{"compound": "matlockite-type barium hydride chloride", "method": "PET-OMAD-S (machine-learned potential)", "cell volume [Å³]": 134.2, "number of atoms in the cell": 6}
{"compound": "damiaoite (PtIn2)", "method": "PBEsol", "cell volume (Z = 4) [Å³]": 259.1}
{"compound": "Hf2V3Os", "space_group": "R-3m", "method": "WC", "cell volume (hexagonal axes, Z = 3) [Å³]": 285.4}
{"compound": "Cs2TeCl4I2", "space_group": "I4/m", "method": "HSE06", "cell volume (18 atoms) [Å³]": 702.5}
{"compound": "NaCuClI", "space_group": "P4/mmm", "method": "MACE-MPA-0 (machine-learned potential)", "cell volume [Å³]": 102.3, "number of atoms in the cell": 4, "volume per atom [Å³]": 25.58}
{"compound": "CoRh2Ni3Zn6", "space_group": "Immm", "method": "HSE06", "cell volume [Å³]": 295.5, "number of atoms in the cell": 24}
{"compound": "ZrMoGa3", "space_group": "P63/mmc", "method": "r2SCAN", "cell volume (10 atoms) [Å³]": 178.8, "volume per atom [Å³]": 17.88}
{"compound": "Sr2Ru4GaGeAs2", "space_group": "Amm2", "method": "PET-OMat-S (machine-learned potential)", "cell volume (Z = 2) [Å³]": 395.7}
{"compound": "HfCuAg3Zn", "space_group": "R3m", "method": "HSE03+SOC", "cell volume (hexagonal axes, 18 atoms) [Å³]": 310.7}
{"compound": "cesium magnesium tribromide (CsMgBr3)", "space_group": "P6_3/mmc", "method": "r2SCAN", "cell volume (Z = 2) [Å³]": 331.9, "volume per atom [Å³]": 33.19}
{"compound": "B3 calcia", "method": "MS-B86bl", "cell volume [Å³]": 148.9, "number of formula units Z": 4}
{"compound": "Hg3Bi2I2", "space_group": "P-1", "method": "LDA", "cell volume [Å³]": 229.4, "number of atoms in the cell": 7}